LaZnN [P42/mmc] by PBEsol → volume of the unit cell 106.0 Å³, number of formula units Z 2, volume per atom 17.67 Å³
Pb3NBi [Pm-3m, cubic] by LAK → unit cell volume (Z = 1) 142.8 Å³
Ga2InN3 (gallium indium nitride) [I4/mmm, tetragonal] by LDA → unit cell volume (Z = 2) 125.7 Å³, volume per atom 10.47 Å³
TiW3 [P4/mmm] by r2SCAN → conventional cell volume (4 atoms) 63.15 Å³
tantalum diphosphide [Cmc2_1, orthorhombic] by r2SCAN → cell volume V (Z = 4) 192.6 Å³
Lu-Ni-In compound LuNiIn2 [Cmcm, orthorhombic] by SevenNet-l3i5 (machine-learned potential) (remark: doubtful: it relaxed to a cell whose proportions differ from the given one's by over 8%) → unit cell volume (Z = 4) 325.6 Å³
CaSrTi2O6 (calcium strontium titanium oxide) [P4/mmm, tetragonal] by SevenNet-0 (machine-learned potential) → unit cell volume 120.2 Å³, number of formula units Z 1, volume per atom 12.02 Å³
Ba2BiBr [R-3m] by r2SCAN → unit cell volume (hexagonal axes) 522.7 Å³, number of formula units Z 3
C5H10N10O2 [P-1, triclinic] by r²SCAN+D3(BJ) (remark: doubtful: the cell isn't fully relaxed) → cell volume V 546.7 Å³, number of formula units Z 2
CsMgP [P4/nmm] by r2SCAN → volume of the unit cell 175.5 Å³, number of atoms in the cell 6
FrCs3I4 (francium cesium iodide) [Cmmm, orthorhombic] by r2SCAN → unit cell volume (16 atoms) 959.1 Å³, volume per atom 59.94 Å³
Sr2AcCoO5 [I4/mcm] by r²SCAN+U → conventional cell volume 527.4 Å³, number of atoms in the cell 36